Simulation summary

PuRbO<sub>3</sub> in Pm-3m
functional: r²SCAN
total spin moment per formula unit: 0.00 μB

CuC<sub>2</sub>N<sub>3</sub>H<sub>2</sub> in P-1
functional: r2SCAN+rVV10
total spin moment per formula unit: 0.00 μB

Fe2CoNi3 in P-3m1
functional: GGA-PBEsol
remark: another spin order may be lower
total magnetic moment per formula unit: 8.47 μB

MoTiTe4 in P4/mmm
functional: vdW-DF-cx
remark: another spin order may be lower
total spin moment per formula unit: 2.14 μB

NiFe in Pm-3m
functional: LDA
magnetic moment: 3.43 μB/formula unit

B2 GaRh
functional: r2SCAN+rVV10
magnetic moment per formula unit: 0.00 μB

OsCr<sub>2</sub>KO<sub>6</sub> in C222<sub>1</sub>
functional: r²SCAN
remark: the magnetic order is undecided
magnetic moment: 3.0 μB/formula unit

MnRbO<sub>2</sub> in C2/m
functional: r2SCAN+rVV10
total magnetic moment per formula unit: 0.00 Bohr magnetons

UPO in P4/nmm
functional: HSE
remark: another spin order may be lower
total magnetic moment: 2.74 μB per formula unit

Cu<sub>2</sub>BaO<sub>4</sub> in Pnma
functional: r2SCAN+U
total magnetic moment: 0.00 μB per formula unit

Pt<sub>4</sub>ReEr in F-43m
functional: GGA-PBEsol
remark: another spin order may be lower
magnetic moment: 4.87 μB/formula unit

Mn<sub>8</sub>MgSi<sub>10</sub>O<sub>30</sub> in P1
functional: r²SCAN
remark: the magnetic order is undecided
total spin moment per formula unit: 18.00 μB

Dy2AuZn16 in R3m
functional: r²SCAN
remark: 4f moments left out
total spin moment: 0.00 μB/formula unit

Pd6Ag5Sb in Immm
functional: r²SCAN
total magnetic moment per formula unit: 0.00 μB

P<sub>2</sub>BrCl<sub>7</sub> in P1
functional: r2SCAN+D4
net magnetic moment: 0.00 μB per formula unit

Ba<sub>3</sub>Ge<sub>4</sub>Si<sub>2</sub> in P31m
functional: r²SCAN
total magnetic moment: 0.00 μB per formula unit

BeRh<sub>2</sub>V in Fm-3m
functional: r²SCAN
net magnetic moment: 0.90 μB per formula unit

InScS<sub>3</sub> in Fddd
functional: r²SCAN
magnetic moment per formula unit: 0.00 μB

Ba7CaAs16S32 in P1
functional: HSEsol
magnetic moment: 0.00 μB per formula unit

LuMgN<sub>5</sub>O<sub>15</sub> in P1
functional: HSE
net moment: 0.00 μB/formula unit

Co2Zn2B in C2/m
functional: LDA
remark: the magnetic order is undecided
total magnetic moment per formula unit: 0.83 Bohr magnetons

Sr2RuPbO6 in I4/m
functional: GGA-PBE
remark: another spin order may be lower
total spin moment: 2.44 μB per formula unit

MgAgLaSe<sub>3</sub> in P-1
functional: r2SCAN+rVV10
total spin moment per formula unit: 0.00 μB

HfZrFe4Si2 in P4/mmm
functional: r²SCAN
net moment: 0.00 μB/formula unit

CuRhFe in P4/nmm
functional: r²SCAN
total magnetic moment: 3.14 μB per formula unit

FeBaO<sub>2</sub>F in C222<sub>1</sub>
functional: GGA-PBE
total magnetic moment: 0.00 μB/formula unit

Ca3InP3 in Pnma
functional: HSEsol
magnetic moment: 0.00 μB/formula unit

NiKH<sub>3</sub> in Pm-3m
functional: r2SCAN+rVV10
net moment: 0.00 μB/formula unit

CoCl<sub>3</sub>F<sub>4</sub> in P-1
functional: r2SCAN+U+rVV10
total magnetic moment per formula unit: 0.00 μB

TcMnO<sub>3</sub> in R-3
functional: r2SCAN+U+rVV10
total spin moment: 2.0 μB per formula unit

Bi<sub>15</sub>Ni<sub>26</sub>S<sub>16</sub> in Pm
functional: r2SCAN+rVV10
remark: the magnetic order is undecided
net moment per formula unit: 0.78 μB

CoCeO<sub>3</sub> in R-3c
functional: GGA-PBEsol
remark: another spin order may be lower
total magnetic moment per formula unit: 1.00 μB